Computed values

crystal & space group & theory & remark & total spin moment [μB/formula unit] \\
\hline
cubic Nb$_{3}$V$_{2}$Ge & Fd$\bar{3}$m, #227 & DFT (r2SCAN) & - & 0.00 \\
triclinic Ag$_{3}$HgAsO$_{4}$ & P1, #1 & HSE06+D3 & - & 0.00 \\
orthorhombic Mn$_{2}$Fe$_{4}$Al$_{3}$Sn$_{3}$ & Imm2, #44 & mBEEF & another spin order may be lower & 13.06 \\
MnFeCo4Ge2 & P4/mmm & DFT (r2SCAN) & - & 11.00 \\
orthorhombic MgPtVO$_{4}$ & Imma, #74 & PBE+U & another spin order may be lower & 1.52 \\
Fe2CoNi & Pmma & DFT (r2SCAN) & another spin order may be lower & 7.87 \\
rhombohedral Co$_{3}$Al$_{3}$Si & R$\bar{3}$m, #166 & hybrid DFT (HSE06) & - & 1.67 \\
rubidium potassium chromium oxide (RbK₅Cr₂O₇) & Pc & PBE+U & - & 0.00 \\
uranium palladium silicide (UPd₂Si₂) & I4/mmm & DFT (PBEsol) & - & 0.00 \\
cubic Ba$_{2}$NdRuO$_{6}$ & Fm$\bar{3}$m, #225 & DFT (PBEsol) & doubtful: the run may have ended in a false, metastable or unconverged electronic or spin state; another spin order may be lower & 1.42 \\
Mn6Au2Sn & P4/mmm & DFT (r2SCAN) & - & 4.22 \\
tetragonal SrTi$_{2}$Bi$_{2}$O & P4/mmm, #123 & r²SCAN+rVV10 & - & 0.00 \\